Calculated properties

HSE06 predicts that GeBPO6 in P1 has a unit-cell volume (9 atoms) of 98.82 Å³ and a volume per atom of 10.98 Å³.
r²SCAN+rVV10 gives trigonal TlGaS in P31m, #157 a unit cell volume of 212.0 Å³, a number of atoms in the cell of 9 and a volume per atom of 23.56 Å³.
PBE predicts that tetragonal Hg4MgSeTe4 in I-4, #82 has a conventional cell volume of 700.0 Å³, a number of formula units Z of 2 and a volume per atom of 35.00 Å³.
r²SCAN+D3(BJ)-ATM+SOC gives hexagonal Y2TiCu6 in P6/mmm, #191 a unit cell volume of 145.7 Å³ and a number of atoms in the cell of 9.
HSE06 predicts that cubic Nb4CuTe8 in F-43m, #216 has a volume of the conventional unit cell of 1357 Å³ and a number of formula units Z of 4.
MACE-MPA-0 (machine-learned potential) predicts that Hf3ZrS8 in P-4m2 has a unit cell volume of 248.3 Å³ and a number of formula units Z of 1.
r2SCAN predicts that tetragonal Sr2Cu4GeAs3 in P-4m2, #115 has a unit cell volume of 184.9 Å³, a number of atoms in the cell of 10 and a volume per atom of 18.49 Å³.
LAK predicts that orthorhombic CsErZnTe3 in Cmcm, #63 has a volume of the conventional unit cell of 906.7 Å³ and a number of atoms in the cell of 24.